LDA gives HP3-silicon(IV) sulfide a volume of the conventional unit cell of 248.1 Å³ and a number of formula units Z of 4.

SevenNet-l3i5 (machine-learned potential) gives HfO2 (hafnium(IV) oxide) in Pca21, no. 29 a cell volume of 135.3 Å³ and a number of formula units Z of 4.